Calculated properties

[r2SCAN+U+rVV10] orthorhombic Rb2AgCuBr5 in Cmc21, #36: energy above the hull (EAH) = 47 meV atom⁻¹, Fermi-level density of states = 0.59 per eV per atom, unrenormalised electronic heat capacity coefficient = 12.60 mJ/(mol K²), ρ = 4.45 g/cm3